Cs3U2O7 (space group Cmcm, #63)
functional: r2SCAN+U
energy above the hull (EAH): 25 meV atom⁻¹
density: 7.09 g cm⁻³

C2H4N3O4PZn (space group Pca2_1, #29)
functional: r2SCAN+rVV10
energy above the hull (EAH): 133 meV atom⁻¹
atomisation energy per atom: 4.66 eV/atom
density: 2.45 g cm⁻³

KNaAs3 (space group Fmmm, #69)
functional: r2SCAN+rVV10
energy above the hull (EAH): 23 meV atom⁻¹
atomisation energy per atom: 2.71 eV/atom
density: 3.54 g cm⁻³

RbCoZnH6 (space group P312, #149)
functional: r²SCAN
energy above the hull (EAH): 0.0 meV atom⁻¹
atomisation energy per atom: 2.48 eV/atom
density: 3.50 g cm⁻³

ZrSn2F8 (space group C2/m)
functional: r2SCAN+rVV10
energy above the hull (EAH): 50 meV atom⁻¹
atomisation energy per atom: 4.96 eV/atom
density: 4.34 g cm⁻³
formation energy with SOC: -3.139 eV/atom

K3CeSm3S8 (space group R-3m, #166)
functional: r2SCAN+rVV10
remark: 4f levels left out
energy above the hull (EAH): 34 meV atom⁻¹
density: 3.77 g cm⁻³

RbKAgI3 (space group P21/m)
functional: r2SCAN+rVV10
energy above the hull (EAH): 26 meV atom⁻¹
atomisation energy per atom: 2.76 eV/atom
density: 4.09 g cm⁻³
formation energy with SOC: -1.195 eV/atom

VIrP (space group Pnma, #62)
functional: r²SCAN
energy above the hull (EAH): 0.0 meV atom⁻¹
atomisation energy per atom: 5.87 eV/atom
density: 11.23 g cm⁻³
formation energy with SOC: -0.798 eV/atom

cubic SrHfO3
functional: r²SCAN
energy above the hull (EAH): 39 meV atom⁻¹
atomisation energy per atom: 6.95 eV/atom
density: 7.47 g cm⁻³
formation energy with SOC: -3.612 eV/atom
measured: SrHfO3 (monoclinic): formation enthalpy -1827 kJ/mol, or -3.787 eV/atom; SrHfO3 (orthorhombic perovskite, Pnma): density 7.6 g/cm³

Zr2O(PO4)2 (space group Cmce, #64)
functional: r²SCAN
energy above the hull (EAH): 0.0 meV atom⁻¹
atomisation energy per atom: 6.45 eV/atom
density: 3.73 g cm⁻³

Si2H2S3 (space group P-42_1c, #114)
functional: r2SCAN+rVV10
energy above the hull (EAH): 0.0 meV atom⁻¹
atomisation energy per atom: 3.87 eV/atom
density: 2.00 g cm⁻³

LaCeMn2Sb2O2 (space group P4mm, #99)
functional: r²SCAN
energy above the hull (EAH): 0.0 meV atom⁻¹
atomisation energy per atom: 5.14 eV/atom
density: 6.45 g cm⁻³
formation energy with SOC: -1.993 eV/atom

K10O3Br4 (space group I4/mmm, #139)
functional: r2SCAN+rVV10
energy above the hull (EAH): 1 meV atom⁻¹
atomisation energy per atom: 2.97 eV/atom
density: 2.60 g cm⁻³

C16H34N6O4S2 (space group P-1, #2)
functional: r2SCAN+rVV10
energy above the hull (EAH): 197 meV atom⁻¹
atomisation energy per atom: 4.23 eV/atom
density: 1.39 g cm⁻³

NbHTe2 (space group R3m, #160)
functional: r2SCAN+rVV10
energy above the hull (EAH): 0.0 meV atom⁻¹
atomisation energy per atom: 4.09 eV/atom
density: 7.04 g cm⁻³
formation energy with SOC: -0.551 eV/atom

Cs3SrSn2Cl9 (space group P-3m1)
functional: r2SCAN+rVV10
energy above the hull (EAH): 43 meV atom⁻¹
atomisation energy per atom: 3.55 eV/atom
density: 3.34 g cm⁻³
formation energy with SOC: -2.006 eV/atom

CaPbCdO2Cl2 (space group Cm)
functional: r²SCAN
energy above the hull (EAH): 20 meV atom⁻¹
atomisation energy per atom: 3.95 eV/atom
density: 5.27 g cm⁻³
formation energy with SOC: -1.875 eV/atom

CoMn2O4 (space group P4_1, #76)
functional: r2SCAN+U
energy above the hull (EAH): 32 meV atom⁻¹
density: 5.13 g cm⁻³

NaCuSe (space group P4/nmm, #129)
functional: r²SCAN
energy above the hull (EAH): 41 meV atom⁻¹
atomisation energy per atom: 3.22 eV/atom
density: 4.90 g cm⁻³

BaSrCu2O4 (space group Amm2)
functional: r2SCAN+U
energy above the hull (EAH): 21 meV atom⁻¹
density: 5.59 g cm⁻³

Sm3Si2O6Cl5 (space group C2/m, #12)
functional: r²SCAN
remark: 4f levels left out
energy above the hull (EAH): 12 meV atom⁻¹
density: 3.97 g cm⁻³

Cu2HgGeSe2S2 (space group Fmm2, #42)
functional: r²SCAN
energy above the hull (EAH): 23 meV atom⁻¹
atomisation energy per atom: 3.22 eV/atom
density: 6.00 g cm⁻³
formation energy with SOC: -0.335 eV/atom

Bi2Sn2Se5 (space group P-3m1, #164)
functional: r2SCAN+rVV10
energy above the hull (EAH): 18 meV atom⁻¹
atomisation energy per atom: 3.28 eV/atom
density: 6.90 g cm⁻³
formation energy with SOC: -0.381 eV/atom
measured: Bi2Sn2Se5 (orthorhombic): density 6.7046 g/cm³ (calculated from X-ray cell)

BaAgAuS2 (space group Cmme, #67)
functional: r²SCAN
energy above the hull (EAH): 37 meV atom⁻¹
atomisation energy per atom: 3.90 eV/atom
density: 7.19 g cm⁻³
formation energy with SOC: -1.047 eV/atom